Computed values

| Formula | Space group | Theory | Remark | Formation energy referenced to the P63cm phases of YInO$_3$ and YAlO$_3$ [meV/atom] |
|---|---|---|---|---|
| yttrium aluminum indium oxide Y$_3$AlIn$_2$O$_9$ | Cc | HSE06 hybrid DFT | doubtful: it includes the strain energy of another functional's geometry | -6.854 |